hexagonal YScO3 (yttrium scandate) (#194), holes in the valence band by HSE06+SOC -> Seebeck coefficient at 300 K (doping 1e+18 per cm³) 616 μV/K, Seebeck coefficient at 300 K (doping 1e+19 per cm³) 418 μV/K, Seebeck coefficient at 300 K (doping 1e+20 per cm³) 231 μV/K, Seebeck coefficient at 300 K (doping 1e+21 per cm³) 109 μV/K